DFT results

C4H12F4O2Se2Sn2 in P-1, No. 2, +1.2% uniaxial strain along [100]
functional: HSE06+D3
distance from O to its farthest first-shell neighbor: 1.713 angstrom
average lateral strain: -0.382 %

C4H4O2 in P21, No. 4, at 1.5 GPa
functional: HSE06+D3
distance from O to its farthest first-shell neighbor: 1.229 angstrom
(V − V0)/V0: -9.953 %